Cs3ErAs2 (Ibam), ion: Cs, by: vacancy, directions: 1 | a search for hops corrected in HSE06 (with a learned potential, which alone relaxed some or all structures) | V_Cs hopping barrier E_mig for the easiest percolating pathway at the HSE06 level 0.09 eV